{"formula": "trigonal CoNi2In3", "sg": "P-3m1", "xc": "PBEsol+SOC", "remark": "another spin order may be lower", "magnetic moment [μB per formula unit]": 0.65}
{"formula": "MnFe2Pt4Ni5", "sg": "P4mm", "xc": "PBE", "remark": "another spin order may be lower", "magnetic moment [μB per formula unit]": 14.03}
{"formula": "Nb3SeS3", "sg": "P21/m", "xc": "r2SCAN+rVV10", "magnetic moment [μB per formula unit]": 0.00}
{"formula": "trigonal PbNpIrO6", "sg": "P-31c", "xc": "r²SCAN", "magnetic moment [μB per formula unit]": 0.00}
{"formula": "β-MoB2", "sg": "R-3m", "xc": "r²SCAN", "magnetic moment [μB per formula unit]": 0.00}
{"formula": "L10 NiFe", "xc": "PBEsol", "magnetic moment [μB per formula unit]": 3.28}
{"formula": "monoclinic TiGe5", "sg": "P2_1/m", "xc": "r²SCAN", "magnetic moment [μB per formula unit]": 0.00}
{"formula": "hexagonal MnNiSn", "sg": "P6_3/mmc", "xc": "LDA", "remark": "another spin order may be lower", "magnetic moment [μB per formula unit]": 2.93}
{"formula": "orthorhombic ZnTe", "sg": "Pnnm", "xc": "r2SCAN+rVV10", "magnetic moment [μB per formula unit]": 0.00}
{"formula": "Fe2Co2PtNi", "sg": "P4/mmm", "xc": "PBE", "remark": "another spin order may be lower", "magnetic moment [μB per formula unit]": 10.30}
{"formula": "tetragonal PrFe2GaPb", "sg": "I4mm", "xc": "LAK", "remark": "not the ground state; 4f moments left out", "magnetic moment [μB per formula unit]": 4.81}
{"formula": "cubic NpPtBi", "sg": "F-43m", "xc": "r²SCAN", "magnetic moment [μB per formula unit]": 0.00}
{"formula": "tetragonal Li2YAu4", "sg": "I4/mmm", "xc": "r²SCAN", "magnetic moment [μB per formula unit]": 0.00}
{"formula": "orthorhombic Gd2S2Se", "sg": "Pnma", "xc": "PBE+U", "magnetic moment [μB per formula unit]": 0.00}
{"formula": "rhombohedral Rb2MoWBr12", "sg": "R-3m", "xc": "PBEsol", "remark": "another spin order may be lower", "magnetic moment [μB per formula unit]": 2.00}
{"formula": "RhC2O5", "sg": "Pca21", "xc": "HSE06+D3", "magnetic moment [μB per formula unit]": 0.00}